Calculated properties

Calculations on ordered Mg0.5Zn2.5Pt [Immm] with DFT-r2SCAN yield an average Bader charge of Mg of 1.60 e, an average Bader charge of Pt of -1.50 e and an average Bader charge of Zn of 0.28 e.
With r2SCAN+U, we obtain for CoInTeO6 [P312] (300 K) a lattice thermal conductivity κ_L in the a direction of 21 W/m·K, a lattice thermal conductivity κ_l in the b direction of 21 W/m·K and a lattice thermal conductivity κ_l in the c direction of 17 W/m·K.
Calculations on a (010) film of Au2Zn2Al (about 14 Å thick (on the ordered crystal's own axes)) with DFT-HSE06 yield a workfunction of 4.32 eV.
Calculations on amorphous Fe65P21Zr8Ga6 with DFT-r2SCAN (remark: a learned potential made the glass) yield a density of 6.99 g/cm3.
Calculations on the F_O defect in Bi6WO12 [R-3] (Wyckoff site 18f, x = 0.04, y = 0.17, z = 0.88, optimal growth conditions for forming this defect) with r2SCAN+rVV10 with HSE06 band edges (remark: further charges may be stable) yield a midgap formation energy of 0.00 eV.
With r2SCAN+rVV10, we obtain for NaCdInBr4 [P2_1/m] an E_hull of 80 meV atom⁻¹, a cohesive energy of 2.67 eV atom⁻¹ and a density of 4.30 g/cm3.
With r2SCAN+rVV10, we obtain for pyrite-type CoSe2 an atomization energy per atom of 3.82 eV atom⁻¹.
With DFT-HSE06, we obtain for CsBiBe2Cl8 [R-3] a calculated E_g (direct) of 4.70 eV, a calculated SOC-corrected band gap of 3.37 eV and a calculated direct gap E_g,dir with spin-orbit coupling included of 3.37 eV.
Calculations on Pu3Pd4 [R-3] with DFT-r2SCAN yield a 6d orbital population per Pu atom (occupied states) of 2.2, an occupied Pu 6d band center relative to the Fermi level of -2.64 eV, a 5f orbital population per Pu atom (occupied states) of 5.3, an occupied Pu 5f band center relative to the Fermi level of -1.10 eV, a 4d orbital population per Pd atom (occupied states) of 9.2 and an occupied Pd 4d band center relative to the Fermi level of -3.36 eV.
With DFT-PBEsol, we obtain for TaZr2MoP4 [Pmm2] a wavenumber of the lowest-lying optical phonon at the Brillouin zone centre (negative if imaginary) of 71.78 cm-1, an electron-phonon coupling strength λ of 0.480 and a conduction-electron mean free path at 300 K of 2.730 nm.
With r2SCAN+rVV10 with HSE06 band edges, we obtain for the H_i defect in ordered MgSn0.5Si0.5As2 [I-4] (optimal growth conditions for forming the defect) (remark: further charges may be stable) a formation energy (charge +1, Fermi level at VBM) of 0.70 eV and a formation energy (charge -1, Fermi level at VBM) of 2.89 eV.
Calculations on Cs2Sr(CO3)2 [R-3m] with DFT-r2SCAN yield a V_zz at the Cs nucleus of 10.4 ×10²¹ V/m², a η_Q(Cs) of 0.00, an absolute value of the nuclear quadrupole coupling constant of cesium of 0.863 MHz, a highest nuclear quadrupole resonance frequency of cesium of 0.185 MHz, a V_zz at the Sr nucleus of 3.98 ×10²¹ V/m² and a η_Q(Sr) of 0.00.
With DFT-r2SCAN, we obtain for ZrVAs [Pnma] a ΔH_f of -0.97 eV atom⁻¹.
Calculations on Ge3Se4O2 [P1] (-1.2% isotropic strain within the (010) plane) with evGW0@PBEsol yield a calculated E_g of 2.54 eV.
With DFT-r2SCAN, we obtain for GaTi3N4 [R3m] a volume of 10.1 Å³ per atom.
With AMSET without the carriers' screening of phonons (r2SCAN's bands fitted to HSE06's, with spin-orbit coupling), we obtain for LiZn2GaS4 [I-42m] an AMSET-calculated hole mobility μ_h at 600 K of 8 cm² V⁻¹ s⁻¹, a peak thermoelectric power factor (PF) for holes calculated with AMSET at 600 K of 14.0 μW/(cm K²), an AMSET-predicted Seebeck coefficient α at n_h = 10¹⁹ cm⁻³ and T = 600 K of 479 μV K⁻¹, a maximum p-type thermoelectric figure of merit at 600 K (assumed κ_L) of 0.52, a second-best-axis μ_p at 600 K computed with AMSET of 7 cm² V⁻¹ s⁻¹ and an intrinsic hole–polar-phonon scattering rate at 600 K of 221.6 per ps.